We ran r²SCAN on the (110) facet of cubic CuBC₄N₄ (space group P4̄3m) (outermost layer N, subsurface C) and found that its calculated gap at face is 3.08 eV.
We ran r²SCAN on rhombohedral Co₁₅Fe₂Sc₂ (space group R3̄m) and found that its volume is 12.2 Å³ per atom.
When MgBe2Se3 (space group Cc) is calculated with r2SCAN+rVV10, the volume is 19.7 Å³ per atom.
When HfTi5Mo2Ga4 (space group C2/m) is calculated with optB88-vdW, the density of states within about 0.4 eV of the Fermi level is 0.620 states/eV per atom.
We ran r2SCAN+rVV10 on the SrRuO₃(010) [Pnma]/SrHfO₃(010) [Pnma] interface (remark: this method failed a lab check: work of separation) and found that its work of separation is 3.26 J/m².
When LiGdO2 (space group P21/c) is calculated with r²SCAN, the hole mass (at 18° from the normal to the bc plane) is 1.8 m_e, the hole mass (along b) is 2.7 m_e and the hole mass (at 18° from c) is 22 m_e.
When Ag2CuIn (space group P4/mmm) is calculated with HSE03, the volume is 17.3 Å³ per atom.
When holes in monoclinic AlNaP₂O₇ (space group P2₁/c) is calculated with HSE06 with spin–orbit coupling, the Seebeck coefficient at 900 K (doping 1e+18 per cm³) is 770 μV/K, the Seebeck coefficient at 900 K (doping 1e+19 per cm³) is 572 μV/K, the Seebeck coefficient at 900 K (doping 1e+20 per cm³) is 373 μV/K and the Seebeck coefficient at 900 K (doping 1e+21 per cm³) is 175 μV/K.
When P vacancy in Zn2Ge2AsP3 (space group C2) (site 2b at 0 0.76 0.5, in the growth that favours it most) is calculated with r2SCAN with HSE06 band edges (remark: further charges may be stable), the formation energy with Fermi level in mid gap is 1.56 eV.
When trigonal MgBi₄Te₇ (space group P3̄m1) (T = 300 K) is calculated with r2SCAN+rVV10, the median speed (heat carriers along the worst direction) is 0.74 km/s and the median lifetime (heat carriers along the worst direction) is 68 ps.
We ran r²SCAN on orthorhombic Zn₃ZrHf (space group Cmcm) and found that its nearest neighbours (Zn–Zn) is 2.43 Å, its nearest neighbours (Hf–Zn) is 2.86 Å and its nearest neighbours (Zr–Zn) is 2.92 Å.
We ran HSE06 on Bi substituting for Ge at the NiGe(001)/Ge(001) interface (1.03×10¹⁴ cm⁻²) (remark: the Fermi level reaches a band edge; a coarse k-mesh; an idealized interface; the same calculation in r2SCAN failed its lab check) and found that its shift of the electron barrier (doped less clean) is -0.04 eV.
We ran LDA on Hf4SeS (space group P-6m2) and found that its density of states within about 0.2 eV of the Fermi level is 0.424 states/eV per atom.
We ran r²SCAN on the (211) facet of cubic BiMgLa₂ (space group Fm3̄m) and found that its work function is 2.88 eV.
We ran r²SCAN on TiPtGa2 (space group P4/mmm) and found that its permittivity at 633 nm (ε1) is 2.8 and its permittivity at 633 nm (ε2) is 18.
We ran r²SCAN on tetragonal GaBe₂CuSe₄ (space group I4̄2m) and found that its electronic permittivity is 6.97, its ionic permittivity is 2.25, its refractive index is 2.64, its birefringence is 0.015, its reflectance below the gap is 0.203 and its electronic polarisability is 24.7 Å³ per formula unit.